{"compound": "ScSr2S3", "space_group": "P-3m1", "method": "DFT (r2SCAN)", "ε′(633 nm)": 0.72, "imaginary part of the dielectric function at 633 nm": 1.1}
{"compound": "Pd9Hf2Ca", "space_group": "P4/mmm", "method": "DFT (r2SCAN)", "ε′(633 nm)": 23, "imaginary part of the dielectric function at 633 nm": 29}